First-principles data

| formula | symmetry | system | method | remark | result |
|---|---|---|---|---|---|
| gray antimony (Sb) | - | - | r²SCAN+rVV10 | - | percent change of axes for 1 percent of volume (a) 0.14; percent change of axes for 1 percent of volume (c) 0.71 |
| Ir2GaAl3 | Pmc21 | - | r²SCAN | - | elastic constant (C11) 286 GPa; elastic constant (C12) 158 GPa; elastic constant (C13) 146 GPa; elastic constant (C22) 283 GPa; elastic constant (C23) 98.4 GPa; elastic constant (C33) 213 GPa |
| rhombohedral NiCo2AsO6 | R3 | - | r²SCAN+U | - | electron density of states mass 22 m_e; effective density of conduction states at 300 K 2.5e+21 per cm³; distance to the next conduction band of its spin 0.00 eV; hole mass 8.4 m_e; hole density of states mass 15 m_e; effective density of valence states at 300 K 1.4e+21 per cm³ |
| monoclinic C3H6N6O5 | P2_1/c | - | MACE-MPA-0+D3(BJ) (machine-learned potential) | without LO-TO splitting | highest zone-center phonon 3493 cm-1 |
| Hf4AlC2Te | P-6m2 | (11-20) surface, 5.0 Å film | optB88-vdW | - | density of states within about 0.2 eV of the Fermi level 0.694 states/eV per atom |
| monoclinic ordered Hg0.5Zn0.5SiAs1.5P0.5 | Pc | - | r²SCANh, of the electrons alone, at long wavelengths | - | birefringence 0.068; refractive index 3.307 |
| tetradymite Bi2Te2S | - | +3.38% shear strain between [1-100] and [0001] | rVV10 | - | energy relative to the unstrained cell 2.062 meV/atom; shear stress 0.545 GPa |
| tetragonal La2Rh4PdSn3 | P-4m2 | - | r²SCAN | - | unscreened plasma energy of free electrons 2.64 eV; least unscreened plasma energy over polarisations 1.87 eV; lowest plasmon 11.64 eV; plasmonic quality −ε1/ε2 at 633 nm 0.13; sunlight absorbed by an opaque piece 44 %; daylight through a 10 nm film 29 % |